At the DFT (r2SCAN) level, AlIn2Ga2As5 [Cm, #8] shows a formation enthalpy of -0.45 eV per atom.

At the r2SCAN shifted to the HSE06 gap level, Sr3CeNp2N6 [C2/m, #12] shows a calculated blueshift of the absorption onset from the bandgap of 0.02 eV, an E_onset (direct absorption, α = 10/μm) of 1.45 eV, an α_direct at λ = 589 nm of 17 per μm and a limiting efficiency of a 0.5-micrometre-thick solar cell based on the direct absorption spectrum of 32.6 %.

According to hybrid DFT (HSE06), Y2Pd2In [P4/mbm] (on the lattice of Np2Pd2In) has an average DOS within approximately ±0.2 eV of the Fermi level of 0.424 states/eV per atom.

At the r2SCAN+U level, K2PuI4Br2 [C2/m, #12] shows a net spin moment of 0.00 μB per atom.

According to rVV10, Se2S [C2, #5] (remark: doubtful: it relaxed to a cell whose proportions differ from the given one's by over 8%) has a lowest zone-center optical phonon frequency (negative if imaginary) of 118.0 cm-1.

At the DFT (r2SCAN) level, BaRh2Zn [Pmmn, #59] shows a saturation magnetisation μ_0M_s of 0.040 T and a DOS spin polarization at E_F of -65 %.

At the DFT (r2SCAN) level, MgSiTeO6 [P-31c, #163] shows a m*_DOS (electrons) of 0.53 m_e, an effective conduction band density of states (300 K) of 9.7e+18 cm^-3, an energy separation between the two lowest conduction bands of 0.55 eV, an effective mass of holes of 5.3 m_e, a valence-band density-of-states effective mass of 17 m_e and an effective density of states in the valence band at 300 K of 1.7e+21 cm^-3.

At the DFT (r2SCAN) level, Sc3PdZn8 [R3m, #160] shows an interband imaginary permittivity ε″ at 3 eV of 12 and an interband imaginary permittivity ε″ at 5 eV of 13.

At the SevenNet-0 (machine-learned potential) level, VAl8 [I4/mmm, #139] shows a formation enthalpy of -0.13 eV per atom.

At the r2SCAN+U level, SrFePuO5 [C2/c] shows a m*_DOS (electrons) of 24 m_e, an effective conduction band density of states (300 K) of 3e+21 cm^-3, an E(next same-spin CB) − E(lowest CB) of 0.00 eV, an effective mass of holes of 4.4 m_e, a valence-band density-of-states effective mass of 5.2 m_e and an effective density of states in the valence band at 300 K of 3e+20 cm^-3.

At the DFT (r2SCAN) level, NbMo2Si6 [C222] shows a K_0 of 207 GPa.

According to M06-SX, CaAl2C2 [P-3m1, #164] has a calculated minimum direct energy gap of 2.925 eV.